Simulation summary

* GeSb2SeTe3 (R3m): rVV10 unit cell volume (hexagonal axes, 21 atoms) 656.8 Å³
* rock-salt RbF (Fm-3m): DFT (PBEsol) unit cell volume (Z = 4) 176.4 Å³
* orthorhombic BeMn2O3 (Imm2): hybrid DFT (HSE06) (remark: not the ground state) unit cell volume 131.4 Å³, number of formula units Z 2, volume per atom 10.95 Å³
* monoclinic BiNiO3 (P21/m): r2SCAN+U unit cell volume (Z = 4) 231.6 Å³
* Sn3Ge12Si (P3m1): MACE-MPA-0 (machine-learned potential) unit cell volume 405.2 Å³, number of atoms in the cell 16, volume per atom 25.33 Å³
* cubic AlIn3N4 (Pm-3m): SevenNet-0 (machine-learned potential) unit cell volume 97.52 Å³, number of formula units Z 1
* Gd2EuO3 (Imm2): MACE-MPA-0 (machine-learned potential) unit cell volume (12 atoms) 238.1 Å³
* Ru2Si3 (I4/mmm): MACE-MPA-0 (machine-learned potential) unit cell volume 127.7 Å³, number of formula units Z 2, volume per atom 12.77 Å³
* Cu3Au-type HfIr3: DFT (PBE) unit cell volume (4 atoms) 62.31 Å³, volume per atom 15.58 Å³
* trigonal YAlN2 (P3m1): PET-MAD-S 1.6 (machine-learned potential) unit cell volume (4 atoms) 57.29 Å³, volume per atom 14.32 Å³
* cubic Eu2HgIn (Fm-3m): PET-OMat-S (machine-learned potential) unit cell volume (16 atoms) 489.7 Å³, volume per atom 30.61 Å³
* ZrGeO4 (I41/a): PET-OMat-S+D3(BJ) (machine-learned potential) unit cell volume (Z = 4) 253.8 Å³
* tetragonal RhNiCu3Al5 (P4mm): DFT (r2SCAN) unit cell volume 127.5 Å³, number of formula units Z 1
* trigonal GaBN2 (P3m1): DFT-LDA unit cell volume (Z = 1) 34.43 Å³
* orthorhombic TaV2Pd2 (Fmmm): BEEF-vdW unit cell volume (Z = 4) 307.5 Å³
* tetragonal MnPdAu2 (P4/mmm): DFT (r2SCAN) unit cell volume 64.72 Å³, number of atoms in the cell 4, volume per atom 16.18 Å³
* LaAuAl (P-6m2): DFT (PBEsol) unit cell volume (3 atoms) 70.26 Å³, volume per atom 23.42 Å³
* tetragonal ZrSnSiGeO8 (I-4m2): rigid-ion Morse (force field) unit cell volume 272.4 Å³, number of atoms in the cell 24
* monoclinic Cu5In (C2/m): DFT (r2SCAN) unit cell volume 156.8 Å³, number of atoms in the cell 12, volume per atom 13.06 Å³
* orthorhombic FrCuS (Cmcm): r2SCAN+rVV10 unit cell volume (12 atoms) 407.8 Å³, volume per atom 33.98 Å³
* orthorhombic LiP3 (I212121): r2SCAN+rVV10 unit cell volume 323.2 Å³, number of formula units Z 4
* monoclinic Zr5TeS3 (Cm): DFT (r2SCAN) unit cell volume (Z = 2) 388.2 Å³, volume per atom 21.57 Å³
* monoclinic PdSn5Ge12O36 (C2): r2SCANh unit cell volume (Z = 2) 1406 Å³
* orthorhombic GeAs2 (Pnnm): DFT (r2SCAN) unit cell volume (Z = 2) 128.3 Å³, volume per atom 21.38 Å³
* tetragonal Zr4CrSi3 (I4/mcm): DFT (PBE) unit cell volume (Z = 4) 558.1 Å³
* MgSnCdZnO4 (Pmmm): DFT (PBEsol) unit cell volume 98.80 Å³, number of atoms in the cell 8
* monoclinic CuScTi9O20 (C2/m): DFT (r2SCAN) unit cell volume 1474 Å³, number of formula units Z 4
* NH4H2PO2 (Cmme): r2SCAN+rVV10 unit cell volume (Z = 4) 323.2 Å³, volume per atom 8.080 Å³
* tetragonal Sr2Sc2Ge2O (I4/mmm): DFT (r2SCAN) unit cell volume (Z = 2) 316.3 Å³
* tetragonal Sc2HfGe2 (P4/mbm): DFT (r2SCAN) unit cell volume (Z = 2) 196.6 Å³, volume per atom 19.66 Å³
* tetragonal Y2CuZnBi2O2 (P-4m2): DFT (PBEsol) unit cell volume 155.6 Å³, number of atoms in the cell 8
* rhombohedral SbAs (R3m): optB88-vdW unit cell volume (hexagonal axes) 162.7 Å³, number of formula units Z 3